Calculated properties

crystal	space group	system	functional	mean frequency-normalised phonon broadening at 300 K from HSE06 Boltzmann transport with one element's atomic mass artificially changed [%]	HSE06-BTE ratio of four-phonon to total scattering for heat-conducting modes at T = 300 K, with the mass of one atomic species altered [%]
Mn4Cu3SrO12	Im-3, no. 204	temperature: 300, mass of: Cu, mass: 16.0	Boltzmann equation in the hybrid HSE06, with Cu's mass set to 16	0.89	3.1